r²SCAN run on wurtzite ZnO (space group P63mc) (remark: the highest polar mode's) finished: ωTO(Γ) = 398 cm^-1 [measured: zone-centre TO phonon = 407 cm⁻¹ (wurtzite, E1, bulk, Raman)]
r2SCAN+D3 run on yttrium aluminum garnet (Al5Y3O12) (remark: the highest polar mode's) finished: ωTO(Γ) = 799 cm^-1